amorphous W0.8N0.2; r2SCAN (remark: a learned potential made the glass); density of states at the Fermi level: 0.53 per eV per atom; bare band specific-heat coefficient γ_b: 1.4 ×10⁻⁴ k_B/K per atom